tetragonal InGaAsSb (P4/mmm) was studied in optB88-vdW, where its unit-cell volume equals 101.1 Å³, its number of atoms in the cell equals 4 and its volume per atom equals 25.26 Å³.
rhombohedral Cs3Ag3Bi2 (R-3m) was studied in r2SCAN, where its cell volume V (hexagonal axes) equals 937.0 Å³, its number of formula units Z equals 3 and its volume per atom equals 39.04 Å³.